At the r2SCAN level, Zr₂Bi [C2/m] shows an interband ε_2 at 3 eV of 18 and an interband ε_2 at 5 eV of 11.
According to r2SCAN, ordered Ga₀.₂₅Al₀.₇₅N [Pm] has a ferroelectric switching barrier (upper bound) of 405 meV atom⁻¹, a polar double-well depth (upper bound) of 264 meV atom⁻¹, an upper bound on the ideal switching field of 163 MV/cm and an E_nonpolar − E_polar of 264 meV atom⁻¹.
According to r2SCAN, a (010) slab of CrPt₅ [Cmmm] (film 17.5 angstroms in thickness) has an electron work function of 5.40 eV.
According to HSE06 with spin–orbit coupling, CB electrons in CuNbN₂ [R3̄m] has a maximum PF/τ at 300 K of 13 ×10¹⁰ W/(m K² s), a maximum PF/τ at 600 K of 45 ×10¹⁰ W/(m K² s) and a maximum PF/τ at 900 K of 88 ×10¹⁰ W/(m K² s).